First-principles data

At the r2SCAN meta-GGA level, BaRhPdAs2 in I-4m2 shows an electrons per atom (filled shells, Ba 5p) of 6.0, a band centre from the Fermi level (filled shells, Ba 5p) of -14.03 eV, an electrons per atom (filled shells, Rh 4d) of 8.4, a band centre from the Fermi level (filled shells, Rh 4d) of -2.80 eV, an electrons per atom (filled shells, Pd 4d) of 9.3 and a band centre from the Fermi level (filled shells, Pd 4d) of -3.79 eV.
According to r²SCAN+SOC, BiCuO2 in C2/m, No. 12 (remark: The undoped crystal's own electrons and holes change the coefficient by 10 μV/K or more up to 10¹⁹ per cm³ at 900 K, and the second set's often at heavier doping and lower temperature too. Those values, of which some even have their sign reversed, hang on the gap, and on giving electrons and holes the same relaxation time. r2SCAN usually makes a gap too narrow. HSE06 gives these bands a gap of 1.86 eV) has a undoped Seebeck coefficient (best conducting, 600 K) of -634 μV/K, a undoped Seebeck coefficient (best conducting, 900 K) of -443 μV/K, a undoped Seebeck coefficient (second, 600 K) of -744 μV/K, a undoped Seebeck coefficient (second, 900 K) of -508 μV/K, a undoped Seebeck coefficient (third, 600 K) of -546 μV/K and a undoped Seebeck coefficient (third, 900 K) of -394 μV/K.
According to r2SCAN meta-GGA, Sc2CoCuC in P4/mmm has a volume of 14.6 Å³ per atom.
According to r2SCAN meta-GGA, RbUO3Cl in P21/m, No. 11 has an energy above hull of 0.0 meV/atom, a cohesive energy of 5.60 eV/atom, a density of 5.30 g/cm³ and a formation energy with spin-orbit coupling of -2.948 eV/atom.